Calculated properties

| Crystal | Space group | Functional | Result |
|---|---|---|---|
| Sr2TaNbF14 | Pm | r2SCAN | conventional cell volume 235.6 Å³; number of formula units Z 1 |
| monoclinic KCu₂TaS₄ | P2, monoclinic | r²SCAN+rVV10 | volume of the unit cell 195.7 Å³; number of atoms in the cell 8; volume per atom 24.46 Å³ |
| monoclinic Ir₂Ga₅ | C2/c, monoclinic | r2SCAN | cell volume V (28 atoms) 454.4 Å³ |
| orthorhombic Ta₄NbAu | Amm2, orthorhombic | SevenNet-l3i5 (machine-learned potential) | volume of the unit cell (Z = 2) 219.1 Å³; volume per atom 18.26 Å³ |
| monoclinic Er(OH)Se | P2₁/m, monoclinic | r²SCAN+rVV10 | volume of the unit cell 127.7 Å³; number of atoms in the cell 8; volume per atom 15.96 Å³ |
| tetragonal Li₄RaN₂ | I4₁/amd, tetragonal | r2SCAN | cell volume V 432.6 Å³; number of formula units Z 4 |
| orthorhombic Rb₂Hg₄ScAlTe₈ | P222, orthorhombic | PBEsol | unit cell volume 583.4 Å³; number of formula units Z 1 |
| tetragonal Ba₂SrLaZr₂Ti₂N₈ | P4mm, tetragonal | r²SCAN+rVV10 | unit-cell volume 257.9 Å³; number of formula units Z 1 |
| CaVO3 | C2/c | r²SCAN+U | cell volume 215.2 Å³; number of formula units Z 4; volume per atom 10.76 Å³ |
| hexagonal BaThF₆ | P6̄m2, hexagonal | HSE06 | volume of the unit cell 121.1 Å³; number of formula units Z 1 |
| Pd | - | LDA | cell volume 56.81 Å³; number of atoms in the cell 4; volume per atom 14.20 Å³ |
| orthorhombic BiV₃O₉ | C222₁, orthorhombic | r²SCAN+rVV10 | cell volume V 775.3 Å³; number of formula units Z 4 |
| rhombohedral ZrNb₄VN₆ | R3, rhombohedral | r²SCAN+SOC | unit cell volume (hexagonal axes) 379.7 Å³; number of atoms in the cell 36 |
| orthorhombic BaMgTe₂ | Cmcm, orthorhombic | r2SCAN | unit cell volume (16 atoms) 592.8 Å³ |
| tetragonal Cr₄Sn | I4/m, tetragonal | MACE-MPA-0 (machine-learned potential) | volume of the conventional unit cell (Z = 2) 132.7 Å³ |
| tetragonal Ge₃C | P4̄m2, tetragonal | PBE | unit-cell volume (Z = 1) 70.31 Å³ |